Within rev-vdW-DF2, Cs2Rb2TeHI (Imm2) is found to have a cell volume V (Z = 2) of 615.8 Å³.
Y3TaSe7 (Cmcm) was studied in DFT (PBEsol), where its conventional cell volume (44 atoms) equals 1131 Å³ and its volume per atom equals 25.70 Å³.
Within DFT (PBE), Ga$_{2}$Ni (P$\bar{3}$m1) is found to have a unit cell volume of 44.27 Å³ and a number of atoms in the cell of 3.
Within r2SCAN meta-GGA, Ga$_{2}$Y (P6/mmm) is found to have a unit-cell volume of 62.48 Å³ and a number of atoms in the cell of 3.
Within MACE-MPA-0+D3(BJ) (machine-learned potential), pyrite-type ZnSe$_{2}$ (Pa$\bar{3}$) is found to have a cell volume V (Z = 4) of 251.0 Å³.
ZnCd$_{5}$SeS$_{3}$Te$_{2}$ (Cm) was studied in r2SCAN meta-GGA, where its unit cell volume (Z = 2) equals 671.1 Å³.
Within r2SCAN+rVV10, ZnCu$_{2}$Ni (P4/mmm) is found to have a unit cell volume of 45.46 Å³ and a number of formula units Z of 1.
AlIn$_{6}$As$_{7}$ (R3m) was studied in PET-OMAD-S (machine-learned potential), where its cell volume V (hexagonal axes) equals 1154 Å³ and its number of formula units Z equals 3.
Pd$_{5}$V (I4$_{1}$/amd) was studied in r2SCAN meta-GGA, where its conventional cell volume (Z = 4) equals 352.1 Å³ and its volume per atom equals 14.67 Å³.
MgGa6GeP8 (I-42m) was studied in r2SCAN meta-GGA, where its unit cell volume (32 atoms) equals 661.4 Å³.
Within r2SCAN meta-GGA, CsBiMoSe5 (P1) is found to have a unit cell volume (Z = 8) of 2118 Å³.
Within PET-OMAD-S (machine-learned potential), Hg$_{4}$BeSe$_{3}$S$_{2}$ (Imm2) is found to have a volume of the conventional unit cell (Z = 2) of 492.3 Å³.
CaLa2HfO6 (P-6m2) was studied in r2SCAN meta-GGA, where its cell volume V equals 161.0 Å³ and its number of formula units Z equals 1.
Within PET-OMat-S (machine-learned potential), Ga$_{4}$Ta$_{3}$Zr$_{3}$ (Amm2) is found to have a unit cell volume (Z = 2) of 365.5 Å³.
Within r2SCAN+D4, wurtzite CdS (P6$_{3}$mc) is found to have a cell volume V (Z = 2) of 100.5 Å³.
UBaRb$_{2}$Te$_{4}$ (P2/m) was studied in r2SCAN+rVV10, where its volume of the unit cell (Z = 1) equals 332.4 Å³.
Within optB88-vdW, ScTaMo4 (F-43m) is found to have a unit cell volume of 419.3 Å³, a number of formula units Z of 4 and a volume per atom of 17.47 Å³.
Within DFT (PBEsol), TaV3Cu2 (C2/m) is found to have a unit cell volume of 318.6 Å³ and a number of atoms in the cell of 24.
Within DFT-LDA, YScRh2Te2 (P-4m2) is found to have a volume of the unit cell of 124.2 Å³ and a number of formula units Z of 1.
CuNi$_{2}$PdSc$_{4}$ (R$\bar{3}$m) was studied in HSE12s, where its volume of the unit cell (hexagonal axes) equals 401.7 Å³ and its number of formula units Z equals 3.
Al$_{2}$Ru (Fm$\bar{3}$m) was studied in r2SCAN meta-GGA, where its unit cell volume (Z = 4) equals 197.4 Å³.
Tc$_{2}$MoW (Fm$\bar{3}$m) was studied in r2SCAN meta-GGA, where its unit cell volume (16 atoms) equals 240.8 Å³.
BaPdSe2 (Cmcm) was studied in r2SCANh, where its unit cell volume (Z = 4) equals 459.7 Å³.
enargite-type Cu$_{3}$PS$_{4}$ was studied in r2SCAN+rVV10, where its cell volume equals 270.9 Å³ and its number of formula units Z equals 2.
Within r2SCAN+rVV10, SnTe (Cmc21) is found to have a unit cell volume of 258.1 Å³, a number of formula units Z of 4 and a volume per atom of 32.26 Å³.
NiIr$_{3}$Si$_{8}$ (R$\bar{3}$m) was studied in DFT (PBE), where its unit cell volume (hexagonal axes, Z = 3) equals 550.7 Å³.
NaNCO (R3m) was studied in PET-MAD-S 1.6 (machine-learned potential), where its unit cell volume (hexagonal axes) equals 167.2 Å³ and its number of formula units Z equals 3.
AlIrZrBe (F$\bar{4}$3m) was studied in PET-OMat-S (machine-learned potential), where its unit cell volume equals 241.3 Å³, its number of formula units Z equals 4 and its volume per atom equals 15.08 Å³.
TaF$_{5}$ (P4/n) was studied in PET-MAD-S 1.6+D3(BJ) (machine-learned potential), where its volume of the conventional unit cell equals 163.7 Å³ and its number of atoms in the cell equals 12.
NbSr$_{3}$LiN$_{4}$ (Pnna) was studied in r2SCAN meta-GGA, where its unit cell volume equals 603.0 Å³ and its number of formula units Z equals 4.
Pd2GaAl2 (P-3m1) was studied in DFT (PBEsol), where its unit cell volume (Z = 1) equals 79.15 Å³.
GaIn$_{3}$O$_{6}$ (Ia$\bar{3}$) was studied in HSE06 hybrid DFT, where its unit cell volume (80 atoms) equals 976.0 Å³.